crystal & space group & theory & result \\
\hline
In2Al4Te5Se & Cm & PET-OMAD-S+D3(BJ) (machine-learned potential) & unit cell volume (24 atoms) 689.6 Å³ \\
Ni$_2$GeTe$_5$ & P$\bar{3}$m1 & r2SCAN+rVV10 & cell volume 385.6 Å³; number of formula units Z 2 \\